First-principles data

tantalum tungsten molybdenum phosphide TaW4MoP6 [P3m1, No. 156] / PET-MAD-S 1.6 (machine-learned potential) / heat of formation: 0.09 eV per atom
SrCu2SiS4 [I-42m] / N12 (remark: doubtful: it includes the strain energy of another functional's geometry) / heat of formation: -0.83 eV per atom